Computed values

When SrIrGa5 in P4/mmm is calculated with r2SCAN, the energy above hull is 125 meV/atom, the cohesive energy is 3.70 eV/atom, the states at Fermi level is 0.28 per eV per atom, the unenhanced Sommerfeld coefficient is 4.62 mJ/(mol K²), the density is 7.64 g/cm³ and the formation energy with spin-orbit coupling is -0.397 eV/atom.
We ran r²SCAN+rVV10 on Bi5Ca2La in I4/mmm and found that its energy above hull is 77 meV/atom, its cohesive energy is 3.40 eV/atom, its states at Fermi level is 0.50 per eV per atom, its unenhanced Sommerfeld coefficient is 9.36 mJ/(mol K²), its density is 8.53 g/cm³ and its formation energy with spin-orbit coupling is -0.719 eV/atom.
When Ag6Sn6Sr in Immm is calculated with r2SCAN, the energy above hull is 71 meV/atom, the cohesive energy is 3.04 eV/atom, the states at Fermi level is 0.31 per eV per atom, the unenhanced Sommerfeld coefficient is 9.6 mJ/(mol K²), the density is 8.18 g/cm³ and the formation energy with spin-orbit coupling is -0.072 eV/atom.
We ran r2SCAN on BaCu2Ge in Pmmn and found that its energy above hull is 60 meV/atom, its cohesive energy is 3.73 eV/atom, its states at Fermi level is 0.25 per eV per atom, its unenhanced Sommerfeld coefficient is 2.32 mJ/(mol K²) and its density is 6.42 g/cm³.
When AcNp3O12Tl2 in R-3m is calculated with r2SCAN, the energy above hull is 21 meV/atom, the cohesive energy is 5.75 eV/atom, the states at Fermi level is 0.62 per eV per atom, the unenhanced Sommerfeld coefficient is 26.5 mJ/(mol K²), the density is 8.16 g/cm³ and the formation energy with spin-orbit coupling is -2.729 eV/atom.
We ran r2SCAN on Ca2Cu4SbAs3 in P-4m2 and found that its energy above hull is 48 meV/atom, its cohesive energy is 3.62 eV/atom, its states at Fermi level is 0.23 per eV per atom, its unenhanced Sommerfeld coefficient is 5.5 mJ/(mol K²), its density is 6.09 g/cm³ and its formation energy with spin-orbit coupling is -0.529 eV/atom.
We ran r²SCAN+rVV10 on ordered HgSe0.2S0.8 in P3m1 and found that its energy above hull is 45 meV/atom, its cohesive energy is 2.07 eV/atom, its states at Fermi level is 0.009 per eV per atom, its unenhanced Sommerfeld coefficient is 0.04 mJ/(mol K²), its density is 7.65 g/cm³ and its formation energy with spin-orbit coupling is -0.211 eV/atom.
We ran r2SCAN on Au4CuIn2La in R-3m and found that its energy above hull is 62 meV/atom, its cohesive energy is 3.74 eV/atom, its states at Fermi level is 0.35 per eV per atom, its unenhanced Sommerfeld coefficient is 6.56 mJ/(mol K²), its density is 12.18 g/cm³ and its formation energy with spin-orbit coupling is -0.458 eV/atom.